Simulation summary

Na4O8PtSc3 in #12 was studied in HSE06, where its max. abs. magnetic moment per Pt atom (within atomic spheres) equals 0.49 μB and its max. abs. magnetic moment per O atom (within atomic spheres) equals 0.18 μB.

Within HSE06, AmCe6O12 in #148 is found to have a max. abs. magnetic moment per Am atom (within atomic spheres) of 5.24 μB and a max. abs. magnetic moment per Ce atom (within atomic spheres) of 0.52 μB.

C4H12N2O10P2V2 in #14 was studied in HSE06, where its max. abs. magnetic moment per V atom (within atomic spheres) equals 0.70 μB.

Within HSE06, K2PdF5 in P4/mmm is found to have a max. abs. magnetic moment per Pd atom (within atomic spheres) of 0.56 μB.

Within HSE06, RbFeSi3O8 in P-1 is found to have a max. abs. magnetic moment per Fe atom (within atomic spheres) of 3.87 μB and a max. abs. magnetic moment per O atom (within atomic spheres) of 0.13 μB.

Within HSE06, Cd2F8NaSr in #47 is found to have a max. abs. magnetic moment per F atom (within atomic spheres) of 0.30 μB.

Within HSE06, Ca2K3O6Pt in #12 is found to have a max. abs. magnetic moment per Pt atom (within atomic spheres) of 0.42 μB and a max. abs. magnetic moment per O atom (within atomic spheres) of 0.11 μB.

AuCrO4 in #11 was studied in HSE06, where its max. abs. magnetic moment per Au atom (within atomic spheres) equals 0.33 μB.

Within HSE06, FeO6SbSn in #102 is found to have a max. abs. magnetic moment per Fe atom (within atomic spheres) of 4.10 μB.

BaF8Sn2V in #2 was studied in HSE06, where its max. abs. magnetic moment per V atom (within atomic spheres) equals 2.28 μB.

CoMgO12P3Ti in #161 was studied in HSE06, where its max. abs. magnetic moment per Co atom (within atomic spheres) equals 3.13 μB.

Within HSE06, CuO8W2Zn in #1 is found to have a max. abs. magnetic moment per Cu atom (within atomic spheres) of 0.78 μB.

CoSbSe in #10 was studied in HSE06, where its max. abs. magnetic moment per Co atom (within atomic spheres) equals 0.46 μB.

Na(BF4)2 in C2/m was studied in HSE06, where its max. abs. magnetic moment per F atom (within atomic spheres) equals 0.41 μB.

Within HSE06, Na2PdIrF8 in P-1 is found to have a max. abs. magnetic moment per Ir atom (within atomic spheres) of 0.53 μB.

Within HSE06, CsF6MnZn in #74 is found to have a max. abs. magnetic moment per Mn atom (within atomic spheres) of 3.31 μB.

Within HSE06, Mn5O24P6V in #1 is found to have a max. abs. magnetic moment per Mn atom (within atomic spheres) of 4.24 μB and a max. abs. magnetic moment per V atom (within atomic spheres) of 0.80 μB.

BaPdO(AsO4) in C2/c was studied in HSE06, where its max. abs. magnetic moment per Pd atom (within atomic spheres) equals 0.37 μB.

Within HSE06, FeO5Se2 in #60 is found to have a max. abs. magnetic moment per Fe atom (within atomic spheres) of 3.51 μB.

Within HSE06, 6H-BaCrO3 in P63/mmc is found to have a max. abs. magnetic moment per Cr atom (within atomic spheres) of 2.42 μB.

manganese perrhenate in #12 was studied in HSE06, where its max. abs. magnetic moment per Mn atom (within atomic spheres) equals 4.22 μB.

IrO8SrV2 in #164 was studied in HSE06, where its max. abs. magnetic moment per Ir atom (within atomic spheres) equals 0.48 μB.

Within HSE06, O4TaTi in #109 is found to have a max. abs. magnetic moment per Ti atom (within atomic spheres) of 0.69 μB.

C20H20Cu5N6O14 in P-1 was studied in HSE06, where its max. abs. magnetic moment per Cu atom (within atomic spheres) equals 0.75 μB.

Within HSE06, CuO21P6Ta2 in #14 is found to have a max. abs. magnetic moment per Cu atom (within atomic spheres) of 0.83 μB.

Within HSE06, Cl6CuInRb in #5 is found to have a max. abs. magnetic moment per Cu atom (within atomic spheres) of 0.68 μB.

Within HSE06, As3Cu4NaO12 in #15 is found to have a max. abs. magnetic moment per Cu atom (within atomic spheres) of 0.78 μB.

F8Ra2U in #12 was studied in HSE06, where its max. abs. magnetic moment per U atom (within atomic spheres) equals 1.67 μB.

K3AgCu2F9 in P-3m1 was studied in HSE06, where its max. abs. magnetic moment per Cu atom (within atomic spheres) equals 0.89 μB, its max. abs. magnetic moment per Ag atom (within atomic spheres) equals 0.43 μB and its max. abs. magnetic moment per F atom (within atomic spheres) equals 0.11 μB.

Within HSE06, F6Fe2Zn in #136 is found to have a max. abs. magnetic moment per Fe atom (within atomic spheres) of 3.47 μB.

Within HSE06, Bi2O24P6V3 in #1 is found to have a max. abs. magnetic moment per V atom (within atomic spheres) of 1.51 μB.

Within HSE06, BaNiN in Pnma is found to have a max. abs. magnetic moment per Ni atom (within atomic spheres) of 0.77 μB and a max. abs. magnetic moment per N atom (within atomic spheres) of 0.18 μB.